formula; space group; theory; antiferromagnetic transition temperature [K]; T_ord (mean field) [K]; Curie–Weiss temperature [K]; magnon bandwidth W [meV]; speed of the fastest magnons [km s⁻¹]; slowest magnon speed [km s⁻¹]
MnSc2CrO6; P21/c; r²SCAN+U; 39; 55; 8.7; 13; 2.0; 1.5